Q: What does r2SCAN give for MgCdS2 (Cm)?
A: The valence-band separation Ev1 − Ev2 is 0.02 eV.